DFT results

compound  space group  case  theory  remark  result
Hf3O3N2  No. 63  C dopant on an O site, 4c (0, 0.75, 0.25)  r²SCAN with HSE06 band edges  further charges may be stable  emission linewidth at 300 K for electron capture by the +4 charge state 0.64 eV
β-Si3N4  -  Ga dopant on a Si site  r²SCAN with HSE06 band edges  further charges may be stable  emission linewidth at 300 K for electron capture by the 0 charge state 0.60 eV
alpha-PbO  -  Tl dopant on a Pb site  HSE06  further charges may be stable  emission linewidth at 300 K for electron capture by the 0 charge state 0.42 eV
MgAl2S4  No. 62  Eu dopant on a Mg site  r²SCAN with HSE06 band edges  -  emission linewidth at 300 K for electron capture by the +1 charge state 0.30 eV
BiScS3  No. 11  S vacancy defect, Wyck. 2e, frac. coords [0.73, 0.25, 0.97]  r²SCAN+rVV10 with HSE06 band edges  further charges may be stable  emission linewidth at 300 K for electron capture by the +2 charge state 0.35 eV
KTlO2  No. 166  N dopant on an O site  r²SCAN with HSE06 band edges  -  free-to-bound emission linewidth at 300 K (hole capture in charge state -1) 0.45 eV
Zn2SiO4-III  -  N dopant on an O site, 4c (0.06, 0.25, 0.24)  r²SCAN with HSE06 band edges  -  free-to-bound emission linewidth at 300 K (hole capture in charge state -1) 0.66 eV
Zn2SnSiN4  No. 31  Si vacancy defect  r²SCAN with HSE06 band edges  -  free-to-bound emission linewidth at 300 K (hole capture in charge state +1) 0.49 eV
Pb2(BO3)Br  P321  B vacancy  r²SCAN with HSE06 band edges  further charges may be stable  emission linewidth at 300 K for electron capture by the -2 charge state 0.56 eV
chalcopyrite CuInTe2  -  Sn dopant on an In site  r²SCAN+rVV10 with HSE06 band edges  -  free-to-bound emission linewidth at 300 K (hole capture in charge state 0) 0.24 eV
Sr4O(SeO3)Se2  Pm  O vacancy, site 1a at 0.88 0 0.59  r²SCAN with HSE06 band edges  further charges may be stable  free-to-bound emission linewidth at 300 K (hole capture in charge state -2) 0.53 eV
Mg2ZnSeS2  Cmc21  Ho on Zn's site  r²SCAN with HSE06 band edges  further charges may be stable  free-to-bound emission linewidth at 300 K (hole capture in charge state 0) 0.45 eV